Simulation summary

Formula & Symmetry & Method & Remark & Result \\
\hline
K$_2$FeGe$_3$Se$_8$ & P2$_1$, no. 4 & r2SCAN & in its own antiferromagnetic order & M$_{tot}$ 0.00 μB per formula unit \\
Sc$_3$NiSi$_3$ & C2/m, no. 12 & PBE & - & total spin moment 0.00 μB per formula unit \\
CoSn2 & I4/mcm & OFR2 & - & net moment 0.00 μB/formula unit \\
SrTi$_6$O$_{13}$ & P-1, no. 2 & r2SCANh & - & total spin moment 0.00 μB/formula unit \\
TiNbSi & P-62m & r2SCAN & - & total spin moment 0.00 μB per formula unit \\
Bi$_4$Ti$_3$O$_{12}$ & R3, no. 146 & r2SCAN & - & net moment 0.00 μB/formula unit \\
GdCoGe$_2$ & Cmcm, no. 63 & r2SCAN & - & net moment per formula unit 0.00 μB \\
NaTaO3 & R3c & r2SCAN & - & total spin moment 0.00 μB/formula unit \\
mullite-type Bi$_2$Fe$_4$O$_9$ & - & vdW-DF2 & in its own antiferromagnetic order & net moment 0.00 μB/formula unit \\
MnFe$_6$In$_3$GaTiO$_{18}$ & Pc, no. 7 & r2SCAN+U & the magnetic order is undecided & total magnetic moment 0.00 μB per formula unit \\
Ba$_2$In$_2$SnN$_4$ & P-1, no. 2 & r2SCAN & the magnetic order is undecided & net magnetic moment 0.20 μB per formula unit \\
Tl$_2$WOS$_3$ & Pnma, no. 62 & HSE06+D3 & - & total magnetic moment per formula unit 0.00 μB \\
CsVMo$_2$O$_8$ & P-3m1, no. 164 & PBEsol & other calculations of this phase find no net moment & magnetic moment per formula unit 2.00 μB \\
CdZn$_3$Sn$_4$N$_8$ & P-4, no. 81 & r2SCAN & - & total magnetic moment 0.00 μB per formula unit \\
LiPb$_2$IrO$_6$ & R3, no. 146 & r2SCAN & - & magnetic moment 0.55 μB per formula unit \\
NiMnSb2O8 & Cmmm & r2SCAN & another spin order may be lower & magnetic moment per formula unit 5.00 μB \\
Li$_6$MgCl$_8$ Suzuki phase & - & HSE06 & - & total magnetic moment per formula unit 0.00 μB \\
RbMnHfS$_3$ & Cmcm, no. 63 & r2SCAN & - & M$_{tot}$ 4.00 μB per formula unit \\
Ru$_5$ZnSi$_4$ & P4/mmm, no. 123 & r2SCAN & - & magnetic moment 0.00 μB/formula unit \\
Cu$_2$CoHfSe$_4$ & I-42m, no. 121 & vdW-DF-cx & another spin order may be lower & total spin moment 3.00 μB per formula unit \\
Ca$_4$CuO$_5$ & I4/m, no. 87 & HSE06 & another spin order may be lower & magnetic moment 1.0 μB per formula unit \\
PdTi$_2$S$_4$ & C2/m, no. 12 & r2SCAN+rVV10 & - & total spin moment per formula unit 0.00 μB \\
Ba$_3$Fe$_2$GeO$_9$ & P-3m1, no. 164 & HSE06 & another spin order may be lower & net magnetic moment 8.00 μB per formula unit \\
Co$_2$Ni$_2$GeSi & P4mm, no. 99 & PBEsol+SOC & another spin order may be lower & magnetic moment per formula unit 0.71 μB \\